Q: What does DFT-r2SCAN give for Zr4Ir7Ga6 in Im-3m?
A: The calculated energy band gap is 0.00 eV.

Q: What does DFT-HSE06 give for Tm4PbPo4 in C2/m (remark: 4f levels left out)?
A: The calculated energy band gap is 0.00 eV.

Task: estimate the HSEsol result for Sc6MgZnO2 (scandium magnesium zinc oxide) in Fm-3m (-0.8% biaxial strain parallel to (110)).
Answer: calculated energy band gap 0.00 eV

Task: estimate the DFT-HSE06 result for ferrocolumbite (iron(II) niobate).
Answer: calculated energy band gap 2.37 eV
When it is measured, the optical gap is 2.08 eV (columbite, Fe2+ to Nb5+ charge-transfer transition).

Task: estimate the DFT-HSE06 result for Na3Nd2YTe6 (sodium neodymium yttrium telluride) in C2/m (remark: 4f levels left out).
Answer: calculated energy band gap 1.74 eV

Task: estimate the DFT-HSE06 result for AgCdAlTe3 in C2221.
Answer: calculated energy band gap 1.81 eV

Q: What does DFT-HSE06 give for MgAl2Te4 in I-4?
A: The calculated energy band gap is 2.93 eV.

Task: estimate the optB86b-vdW result for intermetallic PdPb2Bi2 in P4/nmm.
Answer: calculated energy band gap 0.00 eV

Task: estimate the AM05 result for intermetallic Ta4Mo3 in R-3m.
Answer: calculated energy band gap 0.00 eV

Task: estimate the DFT-HSE06 result for Cs2CuNbSe4 (cesium copper niobium selenide) in Fddd.
Answer: calculated energy band gap 2.61 eV

Task: estimate the DFT-r2SCAN result for intermetallic SrZnAl in C2/m.
Answer: calculated energy band gap 0.00 eV

Q: What does HISS give for LaCo2Ge2 (lanthanum cobalt germanide) in I4/mmm (lattice parameters set to LaAu2Ge2 values)?
A: The calculated energy band gap is 0.00 eV.

Task: estimate the DD-RSH-CAM result for ZnInPS in R3m.
Answer: calculated energy band gap 1.92 eV

Q: What does DFT-HSE06 give for CaPtGeO6 in P-31c?
A: The calculated energy band gap is 0.57 eV.

Q: What does DFT-HSE06 give for ZnCuP in P-62m?
A: The calculated energy band gap is 0.00 eV.

Q: What does DFT-r2SCAN give for LuScO3 in Pnma?
A: The calculated energy band gap is 5.18 eV.